DFT results

Co4EuP3 (P4/mmm) was studied in DFT (PBEsol), where its volume of the conventional unit cell equals 105.7 Å³, its number of atoms in the cell equals 8 and its volume per atom equals 13.21 Å³.
C10H10Br2Cl6N2Sn (P21/c) was studied in r²SCAN+rVV10, where its volume of the conventional unit cell (Z = 2) equals 933.1 Å³ and its volume per atom equals 15.05 Å³.
Within DFT-LDA, HfN2TiZr (R3m) is found to have a volume of the conventional unit cell (hexagonal axes, Z = 3) of 190.3 Å³ and a volume per atom of 12.69 Å³.
Within r²SCAN+rVV10, Ag2Pb2STe2 (R-3m) is found to have a volume of the conventional unit cell (hexagonal axes) of 573.7 Å³ and a number of atoms in the cell of 21.
Within r²SCAN+rVV10, C8CsP (P-1) is found to have a volume of the conventional unit cell of 286.6 Å³, a number of atoms in the cell of 20 and a volume per atom of 14.33 Å³.
Al2As2Mg (R-3m) was studied in r2SCAN meta-GGA, where its volume of the conventional unit cell (hexagonal axes) equals 321.1 Å³ and its number of atoms in the cell equals 15.
Ca7F48Ge7Pb2 (R3) was studied in r2SCAN meta-GGA, where its volume of the conventional unit cell (hexagonal axes) equals 2803 Å³ and its number of atoms in the cell equals 192.
Tl2HgS4 (Pnma) was studied in r²SCAN+rVV10, where its volume of the conventional unit cell equals 695.8 Å³ and its number of formula units Z equals 4.
Within WC, AlGa2Ta (I4/mmm) is found to have a volume of the conventional unit cell of 124.5 Å³ and a number of atoms in the cell of 8.
yavapaiite-type BaMoO8P2 was studied in r2SCAN meta-GGA, where its volume of the conventional unit cell equals 340.1 Å³, its number of formula units Z equals 2 and its volume per atom equals 14.17 Å³.
Within AM05, AuS2Sc (R-3m) is found to have a volume of the conventional unit cell (hexagonal axes) of 268.1 Å³ and a number of formula units Z of 3.
Within r2SCAN meta-GGA, AsClLi6O5 (F-43m) is found to have a volume of the conventional unit cell of 586.6 Å³ and a number of formula units Z of 4.
Within PET-OMat-S (machine-learned potential), Fe (I4/mmm) is found to have a volume of the conventional unit cell (2 atoms) of 22.59 Å³.
Within HSE06 hybrid DFT, B2O6SrZr (R-3) is found to have a volume of the conventional unit cell (hexagonal axes, Z = 3) of 368.1 Å³.
Within HSE06 hybrid DFT, Pt3AuZn2 (P4/mmm) is found to have a volume of the conventional unit cell (6 atoms) of 89.74 Å³.
Within optB88-vdW, CuGa2Ir (P4/mmm) (remark: doubtful: it relaxed to a cell whose proportions differ from the given one's by over 8%) is found to have a volume of the conventional unit cell of 56.73 Å³ and a number of formula units Z of 1.
Within r²SCAN+D3(BJ), AsSe2 (C2) is found to have a volume of the conventional unit cell of 632.6 Å³ and a number of formula units Z of 8.
Within HISS, Cu2InAlSe4 (I-4) is found to have a volume of the conventional unit cell (16 atoms) of 369.5 Å³ and a volume per atom of 23.10 Å³.
Within r2SCAN meta-GGA, BaPtO3 (P63/mmc) is found to have a volume of the conventional unit cell of 288.4 Å³ and a number of atoms in the cell of 20.
O3W (P63) was studied in r²SCAN-L, where its volume of the conventional unit cell equals 96.82 Å³ and its number of formula units Z equals 2.
Within DFT (PBEsol), ordered Ta0.5Nb0.5Se4 (P422) is found to have a volume of the conventional unit cell of 219.5 Å³, a number of atoms in the cell of 10 and a volume per atom of 21.95 Å³.
Within r2SCAN meta-GGA, Cr3RhN (Pm-3m) is found to have a volume of the conventional unit cell (5 atoms) of 60.55 Å³.
CdSnSeTe (I-4m2) was studied in MACE-MPA-0 (machine-learned potential), where its volume of the conventional unit cell (Z = 4) equals 451.1 Å³.
BiGaMn2 (P4/nmm) was studied in r2SCAN meta-GGA, where its volume of the conventional unit cell equals 163.0 Å³ and its number of formula units Z equals 2.
Bi12SnO20 (I23) was studied in r2SCAN meta-GGA, where its volume of the conventional unit cell (Z = 2) equals 1080 Å³ and its volume per atom equals 16.36 Å³.
Within PET-OMat-S+D3(BJ) (machine-learned potential), Al2Ga2SSe4Te (P1) is found to have a volume of the conventional unit cell of 545.5 Å³ and a number of formula units Z of 2.
Within DFT (PBEsol), Al4MoNb3 (Amm2) is found to have a volume of the conventional unit cell (Z = 2) of 263.7 Å³.
HfNbO4 (P-4m2) was studied in DFT (PBEsol), where its volume of the conventional unit cell equals 63.22 Å³, its number of atoms in the cell equals 6 and its volume per atom equals 10.54 Å³.
Heusler Pd2HfSn (Fm-3m) was studied in r2SCAN meta-GGA, where its volume of the conventional unit cell equals 282.2 Å³ and its number of formula units Z equals 4.
Within PET-MAD-S 1.6+D3(BJ) (machine-learned potential), N4Sn3 (Pnma) is found to have a volume of the conventional unit cell of 353.4 Å³ and a number of atoms in the cell of 28.
Within DFT (PBE), In2GaAlSe6 (R3) is found to have a volume of the conventional unit cell (hexagonal axes) of 724.2 Å³ and a number of formula units Z of 3.
Within r2SCAN meta-GGA, Fe2AuCo2NiGa2 (P-4m2) (remark: doubtful: it relaxed to a cell whose proportions differ from the given one's by over 8%) is found to have a volume of the conventional unit cell of 101.4 Å³, a number of formula units Z of 1 and a volume per atom of 12.67 Å³.